Within Meep, on r2SCAN with the gap of HSE06, CaHgTi₂O₆ (space group Pmc2₁) is found to have a metalens zone efficiency at 633 nm of 52 %.